Computed values

We ran r²SCAN+rVV10 on TcOI2 in Immm and found that its E_above_hull is 86 meV/atom, its atomization energy per atom is 3.79 eV/atom, its density of states at the Fermi energy is 0.58 per eV per atom, its bare linear specific-heat coefficient γ_b is 5.44 mJ/(mol K²), its crystal density is 6.13 g cm⁻³ and its formation energy per atom including spin-orbit coupling is -0.686 eV/atom.

When Hf2Cu2Ga3 in C2/m is calculated with r2SCAN, the E_above_hull is 67 meV/atom, the atomization energy per atom is 4.51 eV/atom, the density of states at the Fermi energy is 0.36 per eV per atom, the bare linear specific-heat coefficient γ_b is 5.88 mJ/(mol K²), the crystal density is 10.43 g cm⁻³ and the formation energy per atom including spin-orbit coupling is -0.364 eV/atom.